DFT results

r2SCAN gives Ca2LaRuSr (P4/mmm) a bulk modulus of 30 GPa.
r2SCAN gives BaNd2BeO5 (P21/c) a formation energy of -3.35 eV/atom.
HSE06 gives a missing C atom in C7Y4 (P21/c) (reduced coordinates (0.21, 0.12, 0.95), position 4e) a transition level above valence band (+3/+2) of 0.28 eV and a transition level below conduction band (+3/+2) of 0.90 eV.
r²SCAN+U predicts that Br6KPuZn (P-31c) has a magnetisation of 0.18 T.
r²SCAN+rVV10 gives C13H18O2 (P-1) an elastic constant (C44) of 8.0 GPa, an elastic constant (C55) of 6.3 GPa, an elastic constant (C66) of 10.3 GPa, an elastic constant (C14) of 2.8 GPa, an elastic constant (C15) of 1.0 GPa and an elastic constant (C16) of 3.7 GPa.
WC predicts that GeIn (F-43m) has a density of states within about 0.2 eV of the Fermi level of 0.675 states/eV per atom and a mean Fermi velocity of 6.907 10⁵ m/s.
HSE06+SOC gives valence-band holes in cadmium sulfide (R3m) a Seebeck coefficient at 300 K (doping 1e+18 per cm³) of 564 μV/K, a Seebeck coefficient at 300 K (doping 1e+19 per cm³) of 368 μV/K, a Seebeck coefficient at 300 K (doping 1e+20 per cm³) of 190 μV/K and a Seebeck coefficient at 300 K (doping 1e+21 per cm³) of 62 μV/K.
r²SCAN with HSE06 band edges gives substitutional Al on the Ge site in Ag4Ge2HgS7 (Cc) (Wyckoff 4a (0.35, 0.33, 0.78), at the chemical potential limit that most favors the defect) a formation energy with Fermi level in mid gap of 0.30 eV.